WInO4Cl in C2/m
functional: r²SCAN
ΔH_f: -2.0 eV per atom